First-principles data

We ran r2SCAN + spin-orbit coupling on Zr3Ni4Bi2Sb2 (I-42m) (remark: The undoped crystal's own electrons and holes change the coefficient by 10 μV/K or more up to 10¹⁸ per cm³ at 600 K and up to 10¹⁹ at 900 K, and the second set's often at heavier doping and lower temperature too. Those values, of which some even have their sign reversed, hang on the gap, and on giving electrons and holes the same relaxation time. HSE06 gives these bands a gap of 0.59 eV) and found that its thermopower of the undoped material at room temperature assuming DOS-proportional scattering is -152 μV/K, its thermopower of the undoped material at 600 K assuming DOS-proportional scattering is 49 μV/K and its thermopower of the undoped material at 900 K assuming DOS-proportional scattering is 11 μV/K. When D024 Pt3Ti is calculated with r2SCAN + spin-orbit coupling (remark: The undoped crystal's own electrons and holes change the coefficient by 10 μV/K or more up to 10²¹ per cm³ at 300 K, up to 10²¹ at 600 K and up to 10²¹ at 900 K, and the second set's often at heavier doping and lower temperature too. Those values, of which some even have their sign reversed, hang on the overlap, and on giving electrons and holes the same relaxation time. HSE06 gives these bands no gap), the thermopower of the undoped material at room temperature assuming DOS-proportional scattering is 2 μV/K, the thermopower of the undoped material at 600 K assuming DOS-proportional scattering is 10 μV/K and the thermopower of the undoped material at 900 K assuming DOS-proportional scattering is 21 μV/K. When orthorhombic InLaTe2 (Amm2) is calculated with HSE06 + spin-orbit coupling, the thermopower of the undoped material at room temperature assuming DOS-proportional scattering is -237 μV/K, the thermopower of the undoped material at 600 K assuming DOS-proportional scattering is -85 μV/K and the thermopower of the undoped material at 900 K assuming DOS-proportional scattering is -14 μV/K. When rhombohedral BiSbTe2S (R3m) is calculated with r2SCAN + spin-orbit coupling (remark: The undoped crystal's own electrons and holes change the coefficient by 10 μV/K or more up to 10¹⁸ per cm³ at 300 K, up to 10¹⁹ at 600 K and up to 10²⁰ at 900 K, and the second set's often at heavier doping and lower temperature too. Those values hang on the gap, and on giving electrons and holes the same relaxation time. r2SCAN usually makes a gap too narrow. HSE06 gives these bands a gap of 0.05 eV), the thermopower of the undoped material at 900 K assuming DOS-proportional scattering is -71 μV/K. When orthorhombic Cu2Sr2O5 (Pbam) is calculated with r2SCAN + spin-orbit coupling (remark: The undoped crystal's own electrons and holes change the coefficient by 10 μV/K or more up to 10²¹ per cm³ at 300 K, up to 10²¹ at 600 K and up to 10²¹ at 900 K, and the second set's often at heavier doping and lower temperature too. Those values, of which some even have their sign reversed, hang on the overlap, and on giving electrons and holes the same relaxation time. r2SCAN can close a real gap), the thermopower of the undoped material at room temperature assuming DOS-proportional scattering is -62 μV/K, the thermopower of the undoped material at 600 K assuming DOS-proportional scattering is -90 μV/K and the thermopower of the undoped material at 900 K assuming DOS-proportional scattering is -92 μV/K. When tetragonal Ti3Bi4O12 is calculated with r2SCAN + spin-orbit coupling, the thermopower of the undoped material at 900 K assuming DOS-proportional scattering is -481 μV/K. When orthorhombic AuKO2 (Pmmm) is calculated with r2SCAN + spin-orbit coupling, the thermopower of the undoped material at 900 K assuming DOS-proportional scattering is -610 μV/K.